First-principles data

NaZr2F8 (C2/m) was studied in r²SCAN, where its unsigned quadrupole coupling constant (QCC) of Zr equals 8.26 MHz and its highest Zr NQR frequency equals 2.26 MHz.

Within HSE, AuBaSiZn2 (I4mm) is found to have a lowest zone-centre optic mode frequency (negative when imaginary) of 85.04 cm-1.

Measurements on unstrained CaO4W (I41/a) find an electronic permittivity of 3.4 (in the basal plane). Measurements on unstrained CaO4W (scheelite, I41/a) find a size of the birefringence of 0.016 (single crystal, at 589 nm). Measurements on unstrained CaO4W (tetragonal, I41/a) find a refractive index of 1.92 (anisotropic). scheelite-type CaO4W (-1% uniaxial strain along [001]) was studied in r²SCAN, where its lowest zone-centre optic mode frequency (negative when imaginary) equals 86.91 cm-1, its average high-frequency dielectric constant equals 3.623, its direction-averaged n(0) equals 1.903 and its birefringence (ne − no) equals 0.010.

Within r²SCAN, amorphous iron-cobalt-zirconium (53 at.% Fe, 34 at.% Co and 13 at.% Zr) (remark: a learned potential made the glass; some cells are partly ordered) is found to have a vibrational specific heat (harmonic, T = 100 K) of 0.233 J/g·K, a vibrational specific heat (harmonic, T = 150 K) of 0.308 J/g·K, a vibrational specific heat (harmonic, T = 200 K) of 0.345 J/g·K, a vibrational specific heat (harmonic, T = 250 K) of 0.365 J/g·K, a vibrational specific heat (harmonic, T = 300 K) of 0.376 J/g·K and a vibrational specific heat (harmonic, T = 400 K) of 0.389 J/g·K.

Ga4NSb3 (P3m1) was studied in r²SCAN+D3(BJ), where its density of states within about 0.2 eV of the Fermi energy equals 0.163 states/eV per atom.

AuMgZn (I4mm) was studied in r²SCAN, where its absorption cross section per unit volume of a small sphere in water from 400 to 700 nm equals 13 μm²/μm³ and its absorption cross section per unit volume of a small sphere in water from 700 to 1350 nm equals 4.2 μm²/μm³.

Within r²SCAN, AgBa6InPt (P312) is found to have a number of electrons outside the atoms per formula unit of 0.04.

Within r²SCAN, GaOSc3 (C2/c) is found to have a single-crystal elastic constant C46 of 10.5 GPa.

Ge2Sn2STe3 (P4mm) was studied in LDA (VWN), where its calculated bandgap equals 0.22 eV.

Within r²SCAN, CuS3SrY (P21/m) is found to have a root-mean-square displacement of Sr along one axis at 0 K of 0.044 angstrom, a root-mean-square displacement of Y along one axis at 0 K of 0.039 angstrom, a root-mean-square displacement of Cu along one axis at 0 K of 0.052 angstrom and a root-mean-square displacement of S along one axis at 0 K of 0.051 angstrom.

Within HISS, As2Si2TaW (P4mm) is found to have a volume per atom of 15.4 Å³/atom.

Pt4Cu3Ge (I4/mmm) was studied in r²SCAN, where its absorption cross section per unit volume of a small sphere in water from 400 to 700 nm equals 16 μm²/μm³ and its absorption cross section per unit volume of a small sphere in water from 700 to 1350 nm equals 5.4 μm²/μm³.

F6GaIn (P-31c) was studied in r²SCAN, where its wavenumber of the most intense infrared band equals 525 cm-1, its intensity of the strongest IR band equals 463 km/mol, its summed IR intensity ΣI_IR equals 1993 km/mol and its highest polar longitudinal optical phonon frequency equals 628 cm-1.

CoInPdSc (F-43m) was studied in GGA-PBEsol, where its ΔEf equals -0.52 eV atom⁻¹.

CuH2K (C2/m) (+3% uniaxial strain along [001]) was studied in r²SCAN, where its volume per atom equals 16.1 Å³/atom.

double perovskite InO6OsSr2(001) (terminated by 2 O, with InOs beneath, from the bulk band edges) was studied in HSE, where its surface electron affinity equals 2.96 eV.

Within r²SCAN, the (001) surface of stannite Cu2CdSiTe4 (I-42m) is found to have a surface energy of 0.31 J m-2.

Within r²SCAN, Pa3Si (Pm-3m) is found to have a ΔEf of -0.32 eV atom⁻¹.

Within PET-OMAD-S+D3(BJ) (machine-learned potential), Cl substituting for S (site 3 of 3) in AgBHg2S4 (Pmn21) (1 in 16) is found to have a substitutional energy of 0.07 eV.

Within r²SCAN, Mo5Nb2W5 (P2/c) (-0.5% biaxial strain in the (001) plane) is found to have a longest Mo–neighbour distance in the first coordination sphere of 2.765 angstrom and a relative change in the (001) interplanar spacing of 0.351 %.

Within r²SCAN+rVV10, As2Ba2In2P (C2/m) is found to have an unsigned quadrupole coupling constant (QCC) of In of 95.4 MHz, a highest In NQR frequency of 15.6 MHz, an electric field gradient Vzz at As of -16.8 ×10²¹ V/m², an asymmetry parameter η of the As EFG tensor of 0.26, an unsigned quadrupole coupling constant (QCC) of As of 126 MHz and a highest As NQR frequency of 63.8 MHz.

AgMnO2 (C2/m) (+1% biaxial strain in the (100) plane) was studied in PET-OMat-S (machine-learned potential) (remark: not the ground state; without LO-TO splitting), where its ω_max(Γ) equals 586 cm-1.

Within r²SCAN, CoSnS (P21/c) is found to have an average QTAIM atomic volume of Co of 11.7 Å³, an average QTAIM atomic volume of Sn of 19.6 Å³ and an average QTAIM atomic volume of S of 18.3 Å³.

Within r²SCAN, KBa2TaO5 (Immm) is found to have a lowest zone-centre optic mode frequency (negative when imaginary) of 34.96 cm-1, an average high-frequency dielectric constant of 3.820 and a direction-averaged n(0) of 1.955.